Compound  Symmetry  Case  Theory  Remark  Result  lab value
Ba3Ta2N5F2  I4/mmm  -  DFT-r2SCAN  -  modulus of hydrostatic compression 106 GPa  -
Cr  Pm-3n  -  r²SCAN-L  -  DOS within ~0.4 eV of E_F 0.813 states/eV per atom  -
Ba2ZnSb2 (110) surface  Ibam  outermost layer Ba, subsurface Sb, from the bulk band edges  r²SCAN+rVV10  -  surface ionization potential 2.62 eV  -
orthorhombic YInO3 (121) surface  -  outermost layer O, subsurface 2 O  DFT-r2SCAN  -  calculated surface band gap 2.62 eV  -
RuAl2(001) (Fddd)/LiC(112) (Immm) heterostructure, coincidence cell 2  -  -  r²SCAN+rVV10 with HSE06 band edges  -  valence band offset E_v(RuAl2) − E_v(LiC) 3.59 eV; conduction band offset E_c(RuAl2) − E_c(LiC) -0.459 eV  -
TiMnFePt  F-43m  -  PET-OMat-S (machine-learned potential)  -  longitudinal sound velocity v_l (polycrystalline) 4.583 km/s; v_t (polycrystal) 2.169 km/s; elastic-constant Debye temperature T_D 301.4 K  -
VSiAs  P4/nmm  -  DFT-r2SCAN  -  V-3d N(E_F) per eV per V atom 0.37; Si-3p N(E_F) per eV per Si atom 0.021; As-4s N(E_F) per eV per As atom 0.009; As-4p N(E_F) per eV per As atom 0.057  -
ordered Cd0.25Hg0.25Zn0.5Se0.125S0.875  Pm  under +3% shear between [010] and [001]  DFT-HSE06  -  calculated bandgap energy 1.73 eV  -
LaIrSb  Pnma  -  DFT-r2SCAN  -  reflection dip wavelength λ_dip 560 nm; reflectivity at the dip 38 %  -
Zr2Al4C5  R-3m  -  DFT-r2SCAN  -  nearest-neighbour Al–C distance 1.94 Å; nearest-neighbour Zr–C distance 2.36 Å  -
C13H9ClO4  P21  -  r²SCAN+rVV10 shifted to the HSE06 gap  -  refractive index at 589 nm for light polarized along b 1.90; n(589 nm) at 49° from c 1.91; refractive index at 589 nm in a direction 37° from the a axis 2.33  -
Mg3Sn  P63/mmc  (10-10) surface, ending in 2 Mg over MgSn  DFT-r2SCAN  -  surface relaxation Δz of the outer Mg atoms (relative to the slab center, outward positive) -0.05 Å  -
amorphous Zn-Ga-W-O (cation ratio Zn:Ga:W = 78:12:10)  -  -  r²SCAN+rVV10  a learned potential made the glass  ρ 5.86 g/cm^3  -
Ca3AgGa3Ge2  P-62m  -  DFT-r2SCAN  -  Ca-3d N(E_F) per eV per Ca atom 0.14; Ag-4d N(E_F) per eV per Ag atom 0.043; Ga-4s N(E_F) per eV per Ga atom 0.065; Ga-4p N(E_F) per eV per Ga atom 0.17; Ge-4s N(E_F) per eV per Ge atom 0.025; Ge-4p N(E_F) per eV per Ge atom 0.18  -
SrNi2Sn  Pmma  -  DFT-r2SCAN  -  N(E_F) with SOC 0.78 per eV per atom  -
K2PbCu(NO2)6  Fmmm  -  r²SCAN+U  -  magnitude of m_s(Cu) with SOC 0.55 μ_B  -
Li6MgSe4  P-42m  -  the RPA on the volume (on r²SCAN's orbitals)  -  volume in the random-phase approximation 19.32 Å^3/atom  -
AgInTe2  I-42d  Zn substituting for In, 1 in 8  DFT-PBEsol  doubtful  ΔE_sub 0.23 eV  -
LaCe2PbSn6  Cmmm  -  DFT-r2SCAN  -  calculated bandgap energy 0.00 eV  -
CrB-type YbSi  -  -  DFT-r2SCAN  -  calculated bandgap energy 0.00 eV  -
HfRh7As2  I4/mmm  -  DFT-r2SCAN  -  calculated bandgap energy 0.00 eV  -
luberoite (Pt5Se4)  -  calculated at 600 K  DFT-r2SCAN  -  size of cubic forces relative to harmonic forces in per cent for classical thermal motion 22; percent 4-phonon contribution to τ⁻¹ of heat-carrying phonons 9; 100 × κ_C/(κ_P + κ_C) 4  -
Magnéli phase V5O9  -  -  r²SCAN+U  -  V-3d N(E_F) per eV per V atom 0.28; O-2p N(E_F) per eV per O atom 0.026  -
MgMnHfS4  Imma  -  DFT-r2SCAN  -  AFM ordering temperature (T_N) 40 K; mean-field transition temperature T_MF 55 K; Weiss temperature θ_W -82 K; total magnon bandwidth W_mag 5.9 meV; maximum magnon velocity 4.2 km/s; lowest spin-wave speed c_min 2.9 km/s  -
CaMgO2  Pmmn  -  DFT-r2SCAN  -  vibrational contribution to the free energy at 50 K 62 meV atom⁻¹; vibrational contribution to the free energy at 100 K 61 meV atom⁻¹; vibrational contribution to the free energy at 200 K 54 meV atom⁻¹; vibrational contribution to the free energy at 298 K 39 meV atom⁻¹; vibrational contribution to the free energy at 600 K -43 meV atom⁻¹; vibrational contribution to the free energy at 1000 K -209 meV atom⁻¹  -
Mg3Al14O24  Cm  nitrogen substituting for oxygen (NO), 2a site at (0.92, 0, 0.3)  r²SCAN with HSE06 band edges  -  (-/0) level relative to the valence band maximum 1.73 eV; (-/0) level's depth below the conduction band minimum 4.71 eV  -
Ti4InGeN2  P-6m2  -  DFT-r2SCAN  -  calculated bandgap energy 0.00 eV  -
Nd3InS6  Pnnm  -  DFT-r2SCAN  4f levels left out  calculated smallest direct gap 1.26 eV  -
ilmenite-type ZnSnO3  R-3  Zn vacancy  r²SCAN with HSE06 band edges  -  (3+/4+) level relative to the valence band maximum 0.13 eV; (3+/4+) level's depth below the conduction band minimum 3.22 eV; (2+/3+) level relative to the valence band maximum 0.77 eV; (2+/3+) level's depth below the conduction band minimum 2.59 eV; (2-/-) level relative to the valence band maximum 1.42 eV; (2-/-) level's depth below the conduction band minimum 1.94 eV  -
Hf deposited on Ge(001)  -  -  r²SCAN with HSE06 band edges  -  n-type Schottky barrier height 0.35 eV; p-type Schottky barrier height 0.30 eV  Hf on Ge: Schottky barrier for electrons 0.64 eV (300 K, n-type, highest reported value)
Sc2PtGe2  C2/m  -  DFT-r2SCAN  -  nearest-neighbour Pt–Ge distance 2.47 Å; nearest-neighbour Sc–Ge distance 2.82 Å  -
AgCu2O4  P-1  P-1 order with 67% unlike pairs  DFT-PBEsol  -  DOS within ~0.4 eV of E_F 0.458 states/eV per atom  -